Crystal & Symmetry & Theory & Result \\
\hline
ScWC2 & Pnma & r²SCAN & cell volume V (Z = 4) 187.2 Å³ \\
Cr1 Ga1 O8 Pt2 & Cmmm & r²SCAN & volume of the conventional unit cell (24 atoms) 246.2 Å³ \\